Simulation summary

- YSc11 in P6/mmm: r²SCAN average QTAIM charge of Y -0.04 e, average QTAIM charge of Sc 0.00 e
- Tl3CuTe2Se6 in C2/m, #12: r²SCAN+rVV10 average QTAIM charge of Tl 0.51 e, average QTAIM charge of Cu 0.53 e, average QTAIM charge of Te 0.82 e, average QTAIM charge of Se -0.62 e
- Ca4In2Al in R-3m, #166: r²SCAN average QTAIM charge of Ca 1.29 e, average QTAIM charge of In -2.07 e, average QTAIM charge of Al -1.00 e
- C28H34N4 in P-1, #2: r²SCAN+rVV10 average QTAIM charge of C 0.14 e, average QTAIM charge of H 0.03 e, average QTAIM charge of N -1.19 e
- CoNiIrGa in F-43m, #216: r²SCAN average QTAIM charge of Co 0.23 e, average QTAIM charge of Ni 0.20 e, average QTAIM charge of Ir -1.03 e, average QTAIM charge of Ga 0.60 e
- chromium(III) phosphide in Pnma, #62: r²SCAN average QTAIM charge of Cr 1.01 e, average QTAIM charge of P -1.01 e
- Na2BiAuCl6 in P1: r²SCAN+rVV10 average QTAIM charge of Na 0.89 e, average QTAIM charge of Bi 1.73 e, average QTAIM charge of Au 0.35 e, average QTAIM charge of Cl -0.64 e
- Na3AsSe3 in P2_13, #198: r²SCAN+rVV10 average QTAIM charge of Na 0.85 e, average QTAIM charge of As 0.48 e, average QTAIM charge of Se -1.01 e
- wurtz-stannite Li2CdSnS4: r²SCAN average QTAIM charge of Li 0.89 e, average QTAIM charge of Cd 0.95 e, average QTAIM charge of Sn 1.63 e, average QTAIM charge of S -1.09 e
- BaSrYNbO6 in F-43m, #216: r²SCAN average QTAIM charge of Ba 1.58 e, average QTAIM charge of Sr 1.66 e, average QTAIM charge of Y 2.20 e, average QTAIM charge of Nb 2.88 e, average QTAIM charge of O -1.39 e
- K2SrGaBr5 in Cmc2_1, #36: r²SCAN+rVV10 average QTAIM charge of K 0.86 e, average QTAIM charge of Sr 1.58 e, average QTAIM charge of Ga 0.64 e, average QTAIM charge of Br -0.79 e
- C10H11CdNO8 in P-1, #2: r²SCAN+rVV10 average QTAIM charge of N -1.19 e, average QTAIM charge of H 0.38 e, average QTAIM charge of Cd 1.40 e, average QTAIM charge of C 0.57 e, average QTAIM charge of O -1.26 e
- zirconium sulfocarbide in R3m, #160: r²SCAN average QTAIM charge of Zr 1.77 e, average QTAIM charge of C -2.17 e, average QTAIM charge of S -1.37 e
- Sr2TaMoO6 in P2_1/c, #14: r²SCAN+U average QTAIM charge of Sr 1.63 e, average QTAIM charge of Ta 2.97 e, average QTAIM charge of Mo 1.99 e, average QTAIM charge of O -1.37 e
- Eu2GeMoO8 in I-4, #82: r²SCAN average QTAIM charge of Eu 2.18 e, average QTAIM charge of Ge 2.45 e, average QTAIM charge of Mo 2.80 e, average QTAIM charge of O -1.20 e
- Na2SnSiO4(CO3) in P2_1/m, #11: r²SCAN average QTAIM charge of Na 0.90 e, average QTAIM charge of Sn 2.61 e, average QTAIM charge of Si 3.32 e, average QTAIM charge of C 2.35 e, average QTAIM charge of O -1.44 e
- Zr2Zn3Al3 in Pmmm, #47: r²SCAN average QTAIM charge of Zr 1.07 e, average QTAIM charge of Zn -0.65 e, average QTAIM charge of Al -0.06 e
- Y3Cu3Ga in C2/m, #12: r²SCAN average QTAIM charge of Y 1.55 e, average QTAIM charge of Cu -1.26 e, average QTAIM charge of Ga -0.88 e
- MgMn2Sb4O12 in P1, #1: r²SCAN+U average QTAIM charge of Mg 1.76 e, average QTAIM charge of Mn 1.57 e, average QTAIM charge of Sb 2.75 e, average QTAIM charge of O -1.32 e
- LiVIrGa in F-43m, #216: r²SCAN average QTAIM charge of Li 0.83 e, average QTAIM charge of V 1.10 e, average QTAIM charge of Ir -2.04 e, average QTAIM charge of Ga 0.11 e
- La2IrIn in P4/mmm: r²SCAN average QTAIM charge of La 1.33 e, average QTAIM charge of Ir -1.71 e, average QTAIM charge of In -0.95 e
- EuCd2Sb2 in P-3m1, #164: r²SCAN+rVV10 average QTAIM charge of Eu 1.34 e, average QTAIM charge of Cd 0.34 e, average QTAIM charge of Sb -1.01 e
- ScFeGe in Pnma, #62: r²SCAN average QTAIM charge of Sc 1.53 e, average QTAIM charge of Fe -0.06 e, average QTAIM charge of Ge -1.47 e
- Li2Al(CO3)(PO4) in P21/m: r²SCAN average QTAIM charge of Li 0.92 e, average QTAIM charge of Al 2.61 e, average QTAIM charge of C 2.37 e, average QTAIM charge of P 3.92 e, average QTAIM charge of O -1.53 e
- MgAuIn in P-62m, #189: r²SCAN average QTAIM charge of Mg 1.58 e, average QTAIM charge of Au -1.77 e, average QTAIM charge of In 0.20 e
- Ce5N4F in C2/m, #12: r²SCAN average QTAIM charge of Ce 1.61 e, average QTAIM charge of N -1.80 e, average QTAIM charge of F -0.89 e
- La2Zn4GaGe3 in P-4m2, #115: r²SCAN average QTAIM charge of La 1.51 e, average QTAIM charge of Zn -0.01 e, average QTAIM charge of Ga -0.40 e, average QTAIM charge of Ge -0.86 e
- GeSi in P-3m1, #164: r²SCAN average QTAIM charge of Ge -0.09 e, average QTAIM charge of Si 0.09 e
- CrP2S6 in R3, #146: r²SCAN+rVV10 average QTAIM charge of Cr 1.41 e, average QTAIM charge of P 1.29 e, average QTAIM charge of S -0.66 e
- C9H5ClCrO3 in P2_12_12_1, #19: r²SCAN+rVV10 average QTAIM charge of Cr 1.18 e, average QTAIM charge of H 0.13 e, average QTAIM charge of C 0.23 e, average QTAIM charge of O -1.23 e, average QTAIM charge of Cl -0.19 e
- C6H9IO4 in P2_12_12_1, #19: r²SCAN+rVV10 average QTAIM charge of C 0.47 e, average QTAIM charge of H 0.19 e, average QTAIM charge of O -1.13 e, average QTAIM charge of I 0.03 e
- MnIn2HfO6 in R3: r²SCAN+U average QTAIM charge of Mn 1.54 e, average QTAIM charge of In 1.96 e, average QTAIM charge of Hf 2.69 e, average QTAIM charge of O -1.36 e